Formula  Symmetry  Functional  Result
Ca2LaRu  Cmcm  r²SCAN+rVV10  energy above the hull (EAH) 29 meV per atom; energy of cohesion 3.93 eV atom⁻¹; D(E_F) 0.68 per eV per atom; bare linear specific-heat coefficient γ_b 6.40 mJ/(mol K²); density 4.27 g/cc
Y10Si17  Imm2  r2SCAN  energy above the hull (EAH) 2 meV per atom; energy of cohesion 5.18 eV atom⁻¹; D(E_F) 0.20 per eV per atom; bare linear specific-heat coefficient γ_b 12.7 mJ/(mol K²); density 4.23 g/cc
Y3NiIn3Si2  P-62m  r2SCAN  energy above the hull (EAH) 96 meV per atom; energy of cohesion 4.38 eV atom⁻¹; D(E_F) 0.50 per eV per atom; bare linear specific-heat coefficient γ_b 10.71 mJ/(mol K²); density 6.36 g/cc
Ba4InBi8  Pmm2  r²SCAN+rVV10  energy above the hull (EAH) 62 meV per atom; energy of cohesion 3.16 eV atom⁻¹; D(E_F) 0.36 per eV per atom; bare linear specific-heat coefficient γ_b 10.9 mJ/(mol K²); density 8.20 g/cc; formation energy per atom including spin-orbit coupling -0.719 eV atom⁻¹
HfPd2Ag  P4/mmm  r2SCAN  energy above the hull (EAH) 63 meV per atom; energy of cohesion 4.92 eV atom⁻¹; D(E_F) 0.31 per eV per atom; bare linear specific-heat coefficient γ_b 2.92 mJ/(mol K²); density 12.29 g/cc; formation energy per atom including spin-orbit coupling -0.568 eV atom⁻¹
Ti3Mn3Ge2Si  P-62m  r2SCAN  energy above the hull (EAH) 0.0 meV per atom; energy of cohesion 4.64 eV atom⁻¹; D(E_F) 0.42 per eV per atom; bare linear specific-heat coefficient γ_b 8.91 mJ/(mol K²); density 5.99 g/cc
ScTiCu4  P4/mmm  r2SCAN  energy above the hull (EAH) 15 meV per atom; energy of cohesion 4.23 eV atom⁻¹; D(E_F) 0.26 per eV per atom; bare linear specific-heat coefficient γ_b 3.66 mJ/(mol K²); density 6.88 g/cc
Ba2MnS4  I4/mmm  r²SCAN+rVV10  energy above the hull (EAH) 57 meV per atom; energy of cohesion 4.62 eV atom⁻¹; D(E_F) 0.63 per eV per atom; bare linear specific-heat coefficient γ_b 10.43 mJ/(mol K²); density 4.42 g/cc
Ni2PdB  Cmcm  r2SCAN  energy above the hull (EAH) 49 meV per atom; energy of cohesion 5.10 eV atom⁻¹; D(E_F) 0.59 per eV per atom; bare linear specific-heat coefficient γ_b 5.60 mJ/(mol K²); density 9.49 g/cc
SnVS3  Pnma  r²SCAN+rVV10  energy above the hull (EAH) 92 meV per atom; energy of cohesion 4.33 eV atom⁻¹; D(E_F) 0.40 per eV per atom; bare linear specific-heat coefficient γ_b 4.65 mJ/(mol K²); density 4.38 g/cc; formation energy per atom including spin-orbit coupling -0.800 eV atom⁻¹
Ti10Ga3As3  P-62m  r2SCAN  energy above the hull (EAH) 2 meV per atom; energy of cohesion 4.76 eV atom⁻¹; D(E_F) 0.55 per eV per atom; bare linear specific-heat coefficient γ_b 20.6 mJ/(mol K²); density 5.92 g/cc
Na2PaUSe4  P2/m  r²SCAN+rVV10  energy above the hull (EAH) 13 meV per atom; energy of cohesion 4.77 eV atom⁻¹; D(E_F) 0.37 per eV per atom; bare linear specific-heat coefficient γ_b 6.96 mJ/(mol K²); density 6.72 g/cc; formation energy per atom including spin-orbit coupling -1.518 eV atom⁻¹
La4Pd12Au  Im-3m  r2SCAN  energy above the hull (EAH) 0.0 meV per atom; energy of cohesion 4.82 eV atom⁻¹; D(E_F) 0.25 per eV per atom; bare linear specific-heat coefficient γ_b 10.0 mJ/(mol K²); density 10.37 g/cc; formation energy per atom including spin-orbit coupling -0.798 eV atom⁻¹
Mg6Ni16Ge7  Fm-3m  r2SCAN  energy above the hull (EAH) 0.0 meV per atom; energy of cohesion 4.21 eV atom⁻¹; D(E_F) 0.65 per eV per atom; bare linear specific-heat coefficient γ_b 44.4 mJ/(mol K²); density 7.08 g/cc
Sr2RhIrSn4  Amm2  r2SCAN  energy above the hull (EAH) 2 meV per atom; energy of cohesion 4.29 eV atom⁻¹; D(E_F) 0.42 per eV per atom; bare linear specific-heat coefficient γ_b 8.00 mJ/(mol K²); density 8.03 g/cc; formation energy per atom including spin-orbit coupling -0.638 eV atom⁻¹
AuSn5  Cmmm  r2SCAN  energy above the hull (EAH) 229 meV per atom; energy of cohesion 3.11 eV atom⁻¹; D(E_F) 0.46 per eV per atom; bare linear specific-heat coefficient γ_b 6.54 mJ/(mol K²); density 8.51 g/cc; formation energy per atom including spin-orbit coupling 0.189 eV atom⁻¹
Y4Fe4Co12B3C  P-6m2  r2SCAN  energy above the hull (EAH) 106 meV per atom; energy of cohesion 5.13 eV atom⁻¹; D(E_F) 0.81 per eV per atom; bare linear specific-heat coefficient γ_b 46.1 mJ/(mol K²); density 7.38 g/cc
Au3Zn2Sn2  C2/m  r2SCAN  energy above the hull (EAH) 61 meV per atom; energy of cohesion 2.93 eV atom⁻¹; D(E_F) 0.32 per eV per atom; bare linear specific-heat coefficient γ_b 5.25 mJ/(mol K²); density 11.16 g/cc; formation energy per atom including spin-orbit coupling -0.118 eV atom⁻¹
MgPd2In6  C2/m  r2SCAN  energy above the hull (EAH) 25 meV per atom; energy of cohesion 3.05 eV atom⁻¹; D(E_F) 0.39 per eV per atom; bare linear specific-heat coefficient γ_b 8.19 mJ/(mol K²); density 7.73 g/cc
FeVSe2  P-4m2  r²SCAN+rVV10  energy above the hull (EAH) 126 meV per atom; energy of cohesion 4.43 eV atom⁻¹; D(E_F) 0.41 per eV per atom; bare linear specific-heat coefficient γ_b 3.84 mJ/(mol K²); density 5.32 g/cc
Ti5Ni2Zn4  Pbam  r2SCAN  energy above the hull (EAH) 0.0 meV per atom; energy of cohesion 3.84 eV atom⁻¹; D(E_F) 0.65 per eV per atom; bare linear specific-heat coefficient γ_b 16.8 mJ/(mol K²); density 6.43 g/cc
FePdPt  C2/c  r2SCAN  energy above the hull (EAH) 31 meV per atom; energy of cohesion 5.04 eV atom⁻¹; D(E_F) 0.52 per eV per atom; bare linear specific-heat coefficient γ_b 3.69 mJ/(mol K²); density 13.81 g/cc; formation energy per atom including spin-orbit coupling -0.215 eV atom⁻¹
Ni6Al3Si  P21/m  r2SCAN  energy above the hull (EAH) 52 meV per atom; energy of cohesion 4.87 eV atom⁻¹; D(E_F) 0.51 per eV per atom; bare linear specific-heat coefficient γ_b 12.0 mJ/(mol K²); density 6.81 g/cc
Rh2SbTe2  P63/mmc  r²SCAN+rVV10  energy above the hull (EAH) 46 meV per atom; energy of cohesion 4.35 eV atom⁻¹; D(E_F) 0.40 per eV per atom; bare linear specific-heat coefficient γ_b 4.65 mJ/(mol K²); density 8.76 g/cc; formation energy per atom including spin-orbit coupling -0.454 eV atom⁻¹